Crystal; Symmetry; Method; Result
FrAmTe2; R-3m; r2SCAN+rVV10; "imaginary dielectric function ε2 (interband only) at 3 eV 4.2; imaginary dielectric function ε2 (interband only) at 5 eV 5.6"
tetragonal CoIn5Yb; P4/mmm, No. 123; r2SCAN meta-GGA; "imaginary dielectric function ε2 (interband only) at 0.5 eV 62; imaginary dielectric function ε2 (interband only) at 0.75 eV 48; imaginary dielectric function ε2 (interband only) at 1 eV 48; imaginary dielectric function ε2 (interband only) at 1.25 eV 41; imaginary dielectric function ε2 (interband only) at 1.5 eV 39; imaginary dielectric function ε2 (interband only) at 2 eV 34"